First-principles data

1. HfNbGe₂ in R-3m: PBEsol (remark: doubtful: two programs disagree under PBEsol) c-axis resistivity–mean free path product 17.11 10⁻¹⁶ Ω m²